Computed values

scandium zirconium niobium silicide (ScZr₄NbSi₄) in P4/m | r2SCAN | unit cell volume (Z = 1): 182.7 Å³ | volume per atom: 18.27 Å³
Ga₂AlInAsSb₃ in Cm | PET-OMat-S (machine-learned potential) | unit cell volume: 477.9 Å³ | number of formula units Z: 2 | volume per atom: 29.87 Å³
TiRu3 in I4/mmm | LDA | unit cell volume (8 atoms): 108.4 Å³ | volume per atom: 13.56 Å³
Cu-Sn compound Cu₈Sn in I4/mmm | MS1 | unit cell volume (Z = 2): 222.4 Å³
strontium copper oxide (Sr₂CuO₄) in I4/mmm | PBEsol | unit cell volume (14 atoms): 179.0 Å³ | volume per atom: 12.79 Å³
Na₂HOBr in P2₁/m | HSE06 | unit cell volume: 170.1 Å³ | number of formula units Z: 2
strontium manganese nickel germanide (SrMnNiGe₂) in C2 | PET-OMat-S (machine-learned potential) | unit cell volume (Z = 6): 558.5 Å³
D024 HfPd₃ in P6₃/mmc | MS2 | unit cell volume: 247.5 Å³ | number of formula units Z: 4
Ti-Pd-Bi compound Ti₂PdBi in P-3m1 | r2SCAN+rVV10 | unit cell volume (Z = 2): 167.0 Å³
ordered GaP₀.₅As₀.₅ in R3m | PET-OMat-S (machine-learned potential) | unit cell volume (hexagonal axes): 535.2 Å³ | number of atoms in the cell: 24
vanadium chromium phosphide (VCrP) in Pnma | PBE | unit cell volume (Z = 4): 144.6 Å³
Si₂GeC in P-4m2 | GFN1-xTB (tight binding) | unit cell volume (4 atoms): 65.23 Å³
Ta-Pd compound TaPd in P4/nmm | r2SCAN | unit cell volume (Z = 2): 65.56 Å³
Rb₂VO₂(AsO₄) in P2₁ | r2SCAN | unit cell volume (20 atoms): 395.4 Å³ | volume per atom: 19.77 Å³
strontium indium phosphide (Sr₃In₂P₄) in Pnnm | HSE06 | unit cell volume: 485.8 Å³ | number of atoms in the cell: 18
SnGe4Si in C2 | PET-OMAD-S (machine-learned potential) | unit cell volume: 512.8 Å³ | number of formula units Z: 4